C$_4$H$_{11}$AuBIN$_2$ (P-1, no. 2); r²SCAN+rVV10; shear modulus μ 5.8 GPa; modulus of elasticity 14.9 GPa; Poisson coefficient 0.29; theoretical density 3.08 g/cm3; inverse volume compressibility 10.2 GPa; elastic anisotropy index Aᵁ 3.7
Na2MgZnF6 (R3); SevenNet-0 (machine-learned potential) (remark: without LO-TO splitting); highest Γ-point phonon frequency 478 cm⁻¹
strontium thioaluminate (SrAl$_2$S$_4$) (Fddd, no. 70), La$_{\mathrm{Sr}}$ center, site 8a at 0.12 0.12 0.12, in the growth that favours it most; r²SCAN with HSE06 band edges (remark: further charges may be stable); formation energy ΔE$_f$ with the Fermi level at the center of the bandgap -0.44 eV
AuKSe$_2$ (P4/mbm, no. 127); DFT-r2SCAN; low-frequency dielectric constant 10
InCoSc$_4$ (Immm, no. 71); DFT-r2SCAN; number of 3d electrons per scandium atom in filled states 1.8; centroid of the occupied Sc 3d PDOS (E$_F$ = 0) -1.36 eV; number of 3d electrons per cobalt atom in filled states 7.9; centroid of the occupied Co 3d PDOS (E$_F$ = 0) -1.96 eV; number of 5s electrons per indium atom in filled states 1.3; centroid of the occupied In 5s PDOS (E$_F$ = 0) -5.65 eV
Li2BaCaP2 (P-3m1), (11-20) surface, 8.8 Å film; DFT-HSE06; calculated lowest direct bandgap 1.690 eV
InPt$_2$Sc, (110) slab, about 7 Å thick, with Sn for the outermost In; DFT-r2SCAN (remark: doubtful); work function 4.3 eV
PdCa$_2$O$_4$ (Pbam, no. 55), Cl$_{\mathrm{O}}$ center, site 4g at 0.21 0.05 0, in equilibrium with the phases into which the crystal would decompose; r²SCAN with HSE06 band edges; formation energy ΔE$_f$ with the Fermi level at the center of the bandgap 1.86 eV
HfInAuO$_5$ (C2/c, no. 15); DFT-r2SCAN; mean atomic volume 14 Å^3/atom
Ag$_2$SrGeSe$_4$ (I222, no. 23); r²SCAN with spin–orbit coupling (remark: The undoped crystal's own electrons and holes change the coefficient by 10 μV/K or more up to 10¹⁹ per cm³ at 600 K and up to 10¹⁹ at 900 K, and the second set's often at heavier doping and lower temperature too. Those values hang on the gap, and on giving electrons and holes the same relaxation time. r2SCAN usually makes a gap too narrow. HSE06 gives these bands a gap of 0.73 eV); S (undoped, τ ∝ 1/DOS, 300 K) 154 μV K⁻¹; S (undoped, τ ∝ 1/DOS, 600 K) 95 μV K⁻¹; S (undoped, τ ∝ 1/DOS, 900 K) 86 μV K⁻¹
palladium silicide (Pd$_2$Si) (P-62m, no. 189); DFT-r2SCAN; number of 4d electrons per palladium atom in filled states 9.3; centroid of the occupied Pd 4d PDOS (E$_F$ = 0) -3.67 eV; number of 3p electrons per silicon atom in filled states 2.7; centroid of the occupied Si 3p PDOS (E$_F$ = 0) -4.41 eV
Sc8IrAg2 (C2/m); DFT-r2SCAN; magnetization 0.040 T; spin polarisation at the Fermi level 44 %